First-principles data

compound  symmetry  functional  result
CdI2-type MgI2  -  r2SCAN+rVV10  hole mass (in the ab plane) 2.9 m_e; hole mass (along c) 0.58 m_e
Rb2KBi2Cl9  P321  r2SCAN+rVV10  hole mass (in the ab plane) 3.0 m_e; hole mass (along c) 0.72 m_e
KLi3O2  P2_1/c  r²SCAN  hole mass (along b) 3.2 m_e; hole mass (at 4° from c) 4.6 m_e; hole mass (at 4° from the normal to the bc plane) 25 m_e
MgCrBO4  Pnma  r2SCAN+U  hole mass (along c) 2.1 m_e; hole mass (along b) 3.1 m_e; hole mass (along a) 19 m_e